First-principles data

- lithium copper tungsten oxide (Li2CuW2O8) [#2], (101) slab, O-terminated, with Li beneath: r2SCAN surface energy γ 0.57 J m⁻²
- intermetallic Ta2Mo3 [#139]: PBEsol incompressibility 254 GPa
- zirconium ruthenium aluminum silicide (Zr2Ru5AlSi2) [#127]: r2SCAN Si 3p PDOS per atom integrated over occupied states 2.6, E_F-referenced center of mass of the occupied Si 3p partial DOS -4.48 eV
- intermetallic Na5TlSn3 [#14]: r2SCAN electron band mass 0.37 mₑ
- silver cadmium aluminum oxide (AgCd2AlO4) [#121]: r2SCAN with HSE06 band edges p-type pinning energy E_pin(p) − E_VBM 1.48 eV, E_C − E_F at the n-type dopability limit -0.59 eV
- calcium nickel ruthenium oxide (Ca2NiRuO6) [#12]: r2SCAN+U volume dependence of the magnetic moment, ∂ln m/∂ln V 0.01, B 152 GPa
- vertical MoSeTe/WSe2 heterostructure of monolayers: r2SCAN+rVV10 E_b 17.43 meV/Å², vdW gap width 3.756 angstrom, interface dipole -0.049 eV
- TaSiTe [#129]: r2SCAN+D4 net spin moment 0.00 μB/atom
- apatite-type Ba2La3Si3O12F, electrons in the conduction band: r2SCAN+SOC (remark: The electrons are so heavy that they may hop rather than move in bands, which the calculation assumes) Seebeck coefficient (1e+18 cm⁻³ doping, 300 K) -828 μV K⁻¹, Seebeck coefficient (1e+19 cm⁻³ doping, 300 K) -630 μV K⁻¹, Seebeck coefficient (1e+20 cm⁻³ doping, 300 K) -432 μV K⁻¹, Seebeck coefficient (1e+21 cm⁻³ doping, 300 K) -238 μV K⁻¹
- C4H8Li2O8 [P-1]: r2SCAN+rVV10 mean net atomic charge of Li from Bader analysis 0.90 e, mean net atomic charge of H from Bader analysis 0.50 e, mean net atomic charge of C from Bader analysis 1.13 e, mean net atomic charge of O from Bader analysis -1.29 e
- SrY2Ag2Al7 [R-3m]: r2SCAN Y 4d PDOS per atom integrated over occupied states 2.2, E_F-referenced center of mass of the occupied Y 4d partial DOS -1.79 eV, Ag 4d PDOS per atom integrated over occupied states 9.8, E_F-referenced center of mass of the occupied Ag 4d partial DOS -5.61 eV, Al 3p PDOS per atom integrated over occupied states 2.4, E_F-referenced center of mass of the occupied Al 3p partial DOS -3.03 eV
- intermetallic TiPd2Pt [#63]: r2SCAN partial DOS of Ti 3d states at E_F per eV and Ti atom 0.37, partial DOS of Pd 4d states at E_F per eV and Pd atom 0.17, partial DOS of Pt 5d states at E_F per eV and Pt atom 0.13
- intermetallic Cr6RhIr5 [#71]: r2SCAN Fermi-level DOS including spin-orbit effects 1.25 per eV per atom, cohesion energy calculated with SO coupling 5.07 eV/atom
- YZn17Al [R3m]: r2SCAN unscreened Drude plasma energy 4.66 eV, lowest plasmon energy 12.43 eV, plasmonic quality factor −ε_1/ε_2 at 633 nm 0.38, solar absorptance of an opaque sample 26 %, daylight transmission at 10 nm thickness 10 %, energy width ΔE of the hyperbolic window 0.00 eV
- Ca3MgAl8 [R3m]: r2SCAN bare plasma frequency ω_pl 5.88 eV, root mean square (RMS) electron velocity on the Fermi surface 8.10 ×10⁵ m/s, resistivity–mean free path product (ρλ) 11.8 ×10⁻¹⁶ Ω m², min. plasma freq. 5.63 eV, highest plasma frequency ω_p in any direction 6.00 eV, ρ_0λ along the best axis 11.3 ×10⁻¹⁶ Ω m²
- mercury niobium telluride (HgNb2Te4) [#156]: r2SCAN+rVV10 mean atomic volume 29.2 Å3/atom